* CdAlSbSe (R3m, rhombohedral): derived from AMSET without the carriers' screening of phonons (r2SCAN's bands fitted to HSE06's, with spin-orbit coupling), and from the phonons' Boltzmann equation (r2SCAN+rVV10) peak figure of merit with holes at 900 K for the lattice scaled from 300 K 0.306